Calculated properties

BaSr2CaCu [P4/mmm]
functional: r²SCAN
highest NQR transition frequency for Cu: 0.486 MHz

Ra2PbTeO6 [Fm-3m]
functional: r²SCAN
highest NQR transition frequency for O: 2.07 MHz

ScFe4Sb12 [Im-3]
functional: r²SCAN
highest NQR transition frequency for Sb: 69.1 MHz

Fr2RbScBr6 [Fm-3m, no. 225]
functional: r²SCAN+rVV10
highest NQR transition frequency for Br: 36.5 MHz

CrRh3S4 [P-43m, no. 215]
functional: r²SCAN
highest NQR transition frequency for S: 7.31 MHz

Cs2NaYCl6 [Fm-3m]
functional: r²SCAN+rVV10
highest NQR transition frequency for Cl: 3.20 MHz